Calculated properties

When Au1 Pd5 V2 (I4/mmm, no. 139) is calculated with r²SCAN (remark: not the ground state), the unit cell volume (16 atoms) is 239.8 Å³ and the volume per atom is 14.98 Å³.
We ran HSE06 on Ga11 N1 O15 (P1, no. 1) and found that its conventional cell volume is 279.4 Å³ and its number of atoms in the cell is 27.
When Ga1 Pt2 Y2 (P4/mbm, no. 127) is calculated with r²SCAN, the volume of the conventional unit cell is 211.1 Å³ and the number of formula units Z is 2.
When Co1 S4 V1 (Cmmm, no. 65) is calculated with LDA, the volume of the conventional unit cell is 184.1 Å³, the number of atoms in the cell is 12 and the volume per atom is 15.34 Å³.
When MnFeNi (P3m1) is calculated with MACE-MPA-0 (machine-learned potential), the unit cell volume is 33.39 Å³ and the number of atoms in the cell is 3.
We ran HSE06 on N2 S1 Zr2 (P-3m1, no. 164) and found that its unit cell volume is 72.08 Å³, its number of atoms in the cell is 5 and its volume per atom is 14.42 Å³.
We ran PBEsol on Be2GaTi3 (P-3m1) and found that its conventional cell volume is 80.37 Å³ and its number of atoms in the cell is 6.
We ran CHGNet 0.3.0 (machine-learned potential) on ordered Hf0.5Ti0.5O (P321, no. 150) and found that its unit cell volume is 142.2 Å³ and its number of atoms in the cell is 12.
When Al1 Cu1 Pt2 (Fm-3m, no. 225) is calculated with optPBE-vdW, the unit cell volume (Z = 4) is 229.0 Å³.
We ran PBEsol on double perovskite Ca2MnWO6 and found that its volume of the conventional unit cell (Z = 2) is 235.4 Å³.
We ran PET-OMat-S (machine-learned potential) on As1 Ge1 P1 Zn1 (I2_12_12_1, no. 24) and found that its unit cell volume (Z = 4) is 351.3 Å³.
We ran HSE12s+SOC on Ag3 Al5 (P2/m, no. 10) and found that its unit cell volume is 134.3 Å³, its number of formula units Z is 1 and its volume per atom is 16.78 Å³.
When As1 Ga2 P1 (P3m1, no. 156) is calculated with PET-OMAD-S (machine-learned potential), the unit cell volume is 85.46 Å³ and the number of formula units Z is 1.
When Ge5 Si1 (Imm2, no. 44) is calculated with PBEsol, the unit cell volume is 269.3 Å³ and the number of atoms in the cell is 12.
When Au1 In4 Ni1 (P4/mmm, no. 123) is calculated with SevenNet-0 (machine-learned potential), the volume of the conventional unit cell is 133.5 Å³ and the number of formula units Z is 1.
We ran r²SCAN+U on Cl4 Fe1 Li1 Na1 (Imma, no. 74) and found that its volume of the conventional unit cell (28 atoms) is 618.2 Å³.
We ran AM05 on wurtzite gallium phosphide and found that its cell volume V is 81.75 Å³, its number of formula units Z is 2 and its volume per atom is 20.44 Å³.
We ran r²SCAN on TiSi2-type titanium digermanide and found that its unit cell volume is 379.6 Å³, its number of formula units Z is 8 and its volume per atom is 15.82 Å³.
We ran mBEEF on spinel CdIn2O4 (Fd-3m) and found that its conventional cell volume (56 atoms) is 791.4 Å³ and its volume per atom is 14.13 Å³.
We ran r²SCAN+SOC on SrCuAl3 (Fmm2) and found that its unit cell volume is 404.7 Å³, its number of atoms in the cell is 20 and its volume per atom is 20.24 Å³.
We ran HSE06 on As2 Ba1 Ni1 (Cmcm, no. 63) and found that its cell volume is 342.2 Å³ and its number of atoms in the cell is 16.
When As1 Ca1 Si1 Zn2 (I4mm, no. 107) is calculated with TM, the conventional cell volume (Z = 2) is 184.5 Å³.
We ran PBE on C1 O1 V1 W1 (R3m, no. 160) and found that its unit cell volume (hexagonal axes) is 127.3 Å³, its number of formula units Z is 3 and its volume per atom is 10.61 Å³.
We ran PET-MAD-S 1.6 (machine-learned potential) on In1 Pt1 Zn1 (Imma, no. 74) and found that its unit cell volume (12 atoms) is 204.3 Å³.
When O2 S1 Se1 Sr2 (Cc, no. 9) is calculated with PBE+D4, the unit cell volume is 1042 Å³ and the number of formula units Z is 8.
We ran HSE06 on pyrochlore yttrium hafnate (Fd-3m, no. 227) and found that its unit-cell volume (Z = 8) is 1141 Å³.
When ordered Sn0.375Ge0.5Si0.125 (P-43m, no. 215) is calculated with r²SCAN+rVV10, the unit cell volume (8 atoms) is 211.0 Å³.
When GdDyCu2O4 (P-3m1) is calculated with r²SCAN, the cell volume (Z = 1) is 125.1 Å³.
We ran r²SCAN on Pd1 Sc1 Si1 (P-6m2, no. 187) and found that its unit cell volume is 99.40 Å³ and its number of formula units Z is 2.
We ran LDA on In2 S1 Te1 (Pmn2_1, no. 31) (remark: doubtful: it relaxed to a cell whose proportions differ from the given one's by over 8%) and found that its unit cell volume is 214.4 Å³, its number of formula units Z is 2 and its volume per atom is 26.80 Å³.
When aluminum selenide (R-3c, no. 167) is calculated with CHGNet 0.3.0 (machine-learned potential), the conventional cell volume (hexagonal axes) is 638.0 Å³ and the number of formula units Z is 6.
When Fe1 Ge4 Mn4 Ni3 (Imm2, no. 44) is calculated with SevenNet-0 (machine-learned potential), the unit cell volume (24 atoms) is 300.7 Å³.